Simulation summary

At the DFT-HSE06 level, Be on Ga's site next to Zn on Ga's site in zinc-blende GaSb in F-43m (remark: shallow levels aren't counted) shows a most favorable charge state for all E_F from VBM to CBM of -2 e. At the DFT-HSE06 level, the Ga-Si pair (Ga_Si–Si_i) in Si (remark: Ga_Si–Si_i(+1) has rearranged away from the named sites; shallow levels aren't counted) shows a most favorable charge state for all E_F from VBM to CBM of 1 e. At the DFT-HSE06 level, the C-P pair (CSi–PSi) in zinc-blende GeSi (ordered alloy structure) (remark: C_Si–P_Si(+1) can rearrange into a lower defect; shallow levels aren't counted) shows a most favorable charge state for all E_F from VBM to CBM of 1 e.